Computed values

When BaPd3H6 (space group P6/mmm) is calculated with r2SCAN, the QTAIM atomic charge q(H) is -0.27 e.